Computed values

Al2PtRu3Ti2 (space group P4/mmm) by HSE06 → unit cell volume (Z = 1) 111.6 Å³